DFT results

rhombohedral MgLa2MnO6 in R-3 by HSE06 hybrid DFT -> volume of the unit cell (hexagonal axes) 346.9 Å³, number of atoms in the cell 30
W6AlSiC4 in P-6m2 by DFT (PBEsol) -> cell volume (Z = 1) 145.1 Å³
tetragonal Mg6AlSn in P4/mmm by LAK -> cell volume V (8 atoms) 171.5 Å³
ZrTiO4 in Pc by PET-OMat-S (machine-learned potential) -> unit-cell volume (12 atoms) 134.6 Å³
ilmenite AgSbO3 in R-3 by DFT (PBEsol) -> cell volume V (hexagonal axes, Z = 6) 409.4 Å³
orthorhombic Ca2(BH4)3Cl in C222_1 by r2SCAN meta-GGA -> conventional cell volume (72 atoms) 759.6 Å³, volume per atom 10.55 Å³
wurtzite AlSb by DFT (PBEsol) -> unit cell volume 117.3 Å³, number of formula units Z 2, volume per atom 29.33 Å³
Mn2AlB2 MAB phase in Cmmm by r2SCAN+rVV10 -> volume of the unit cell (Z = 2) 88.65 Å³
K3Ta3O6(BO3)2 in P-62m by DFT (PBE) -> unit cell volume (Z = 1) 269.0 Å³
tetragonal MgInSnBi in P4mm by r2SCAN+rVV10 -> unit cell volume 105.8 Å³, number of formula units Z 1
triclinic Ba11As4Se5 in P1 by r2SCAN meta-GGA -> unit cell volume (40 atoms) 1451 Å³
B27 TiSi by DFT (PBEsol) -> cell volume V (8 atoms) 116.0 Å³
tetragonal GaAsSe4 in I-4 by r2SCAN+rVV10 -> volume of the conventional unit cell 320.5 Å³, number of formula units Z 2, volume per atom 26.71 Å³
cubic ScZn3 in Fm-3m by HSE06 hybrid DFT -> cell volume (16 atoms) 259.5 Å³
monoclinic Be2B2PN5 in C2 by r2SCAN meta-GGA -> volume of the unit cell (20 atoms) 139.0 Å³
orthorhombic Mg3CdF8 in Cmmm by PET-OMAD-S (machine-learned potential) -> cell volume 288.8 Å³, number of atoms in the cell 24